{"formula": "ilmenite-type LiNbO3", "sg": "R-3", "case": "+2% biaxial strain in the (11-20) plane", "xc": "CHGNet 0.3.0 (machine-learned potential)", "lowest optical phonon at the zone centre (negative if imaginary) [cm⁻¹]": 72.35}